Simulation summary

crystal & space group & theory & result \\
\hline
Li$_3$Pd$_4$Sb & I4/mmm & r²SCAN+rVV10 & volume 14.2 Å³ per atom \\
Rb5OIBr2 & No. 71 & r²SCAN+rVV10 & hole mass (along a) 0.48 m_e \\
P63/mmc Al5C3N(0001) on I-42d SiO2(110) & - & r²SCAN+rVV10 & shortest distance across 1.74 Å \\
LuNbO4 & P2/c & r2SCAN meta-GGA & bulk modulus 171 GPa \\
LiNi$_2$AtO$_6$ & R3 & r²SCAN+U & effective density of valence states at 300 K 1.3e+21 per cm³; distance to the next valence band of its spin 0.00 eV; distance to the valence top of the other spin 0.09 eV \\
Ba$_2$AuIn$_3$ & Cm & r2SCAN meta-GGA & states at the Fermi level 0.64 per eV per atom \\
Ni$_{13}$Al$_4$Sb$_2$Si$_2$O$_{28}$ & C2/m & r²SCAN+U shifted to the HSE06 gap & refractive index at 589 nm (nearly perpendicular to the ab plane) 1.91; refractive index at 589 nm (at 6° from a) 1.94; refractive index at 589 nm (along b) 1.94 \\
NaBr7 & P-1 & r²SCAN+rVV10 & cohesive energy 1.86 eV/atom; density 3.82 g/cm³ \\